Calculated properties

defect chalcopyrite cadmium thiogallate / DFT (r2SCAN) / distance to the next valence band: 0.00 eV